{"compound": "Li₃Ti₄(N₃)N₆", "space_group": "C2/m, monoclinic", "system": "element: N", "method": "r²SCAN, initial state alone", "mean initial-state estimate of the N 1s binding energy [eV]": 395.71, "range of the initial-state estimates of N 1s over the sites [eV]": 5.38}